First-principles data

Cl8KLiSb2 (P-1) was studied in r2SCAN+rVV10, where its principal EFG component V_zz at the K site equals -2.23 ×10²¹ V/m², its η of the EFG at K equals 0.25, its magnitude of C_Q(K) equals 3.25 MHz, its position of the highest-frequency peak in the potassium NQR spectrum equals 1.64 MHz, its principal EFG component V_zz at the Li site equals 0.117 ×10²¹ V/m² and its η of the EFG at Li equals 0.77.

Within r²SCAN, FeGa2Ir2NiTi2 (P-4m2) is found to have a principal EFG component V_zz at the Ni site of 0.46 ×10²¹ V/m², a η of the EFG at Ni of 0.00, a magnitude of C_Q(Ni) of 1.81 MHz, a position of the highest-frequency peak in the nickel NQR spectrum of 0.903 MHz, a principal EFG component V_zz at the Ga site of 0.99 ×10²¹ V/m² and a η of the EFG at Ga of 0.67.

F2Hg3S2 (I213) was studied in r²SCAN, where its principal EFG component V_zz at the S site equals -3.17 ×10²¹ V/m², its η of the EFG at S equals 0.00, its magnitude of C_Q(S) equals 5.31 MHz, its position of the highest-frequency peak in the sulfur NQR spectrum equals 2.66 MHz, its principal EFG component V_zz at the F site equals -1.91 ×10²¹ V/m² and its η of the EFG at F equals 0.00.

KHgMnBr6 (P-31c) was studied in r2SCAN+U+rVV10, where its principal EFG component V_zz at the K site equals -0.40 ×10²¹ V/m², its η of the EFG at K equals 0.00, its magnitude of C_Q(K) equals 0.586 MHz, its position of the highest-frequency peak in the potassium NQR spectrum equals 0.293 MHz, its principal EFG component V_zz at the Mn site equals -0.45 ×10²¹ V/m² and its η of the EFG at Mn equals 0.00.

Within r²SCAN, GePd2Pt8 (C2/m) is found to have a principal EFG component V_zz at the Pd site of 1.97 ×10²¹ V/m², a magnitude of C_Q(Pd) of 31.4 MHz, a position of the highest-frequency peak in the palladium NQR spectrum of 9.34 MHz, a principal EFG component V_zz at the Ge site of -3.89 ×10²¹ V/m² and a η of the EFG at Ge of 0.88.

Within r²SCAN, NbVAu (P-1) is found to have a principal EFG component V_zz at the Nb site of 3.18 ×10²¹ V/m², a η of the EFG at Nb of 0.06, a magnitude of C_Q(Nb) of 24.6 MHz, a position of the highest-frequency peak in the niobium NQR spectrum of 4.10 MHz, a principal EFG component V_zz at the V site of -1.73 ×10²¹ V/m² and a η of the EFG at V of 0.41.

Ba2AgPuO6 (I4/m) was studied in r2SCAN+U, where its principal EFG component V_zz at the Ag site equals 0.72 ×10²¹ V/m², its η of the EFG at Ag equals 0.07, its principal EFG component V_zz at the Ba site equals -10.2 ×10²¹ V/m², its η of the EFG at Ba equals 0.00, its magnitude of C_Q(Ba) equals 58.0 MHz and its position of the highest-frequency peak in the barium NQR spectrum equals 29.0 MHz.

NpAgSb2 (P4/nmm) was studied in r²SCAN, where its principal EFG component V_zz at the Ag site equals -0.80 ×10²¹ V/m² and its η of the EFG at Ag equals 0.62.

Within r2SCAN+rVV10, AgBr6TeTl (P312) is found to have a principal EFG component V_zz at the Br site of 36.5 ×10²¹ V/m², a η of the EFG at Br of 0.41, a magnitude of C_Q(Br) of 272 MHz and a position of the highest-frequency peak in the bromine NQR spectrum of 140 MHz.

LaSnO (P4/nmm) was studied in r²SCAN, where its principal EFG component V_zz at the O site equals 0.63 ×10²¹ V/m², its η of the EFG at O equals 0.00, its magnitude of C_Q(O) equals 0.390 MHz and its position of the highest-frequency peak in the oxygen NQR spectrum equals 0.117 MHz.

AgPtZn6 (P-6m2) was studied in r²SCAN, where its principal EFG component V_zz at the Ag site equals 0.58 ×10²¹ V/m² and its η of the EFG at Ag equals 0.00.

NiRh7 (Fm-3m) was studied in r²SCAN, where its principal EFG component V_zz at the Ni site equals 0.00 ×10²¹ V/m².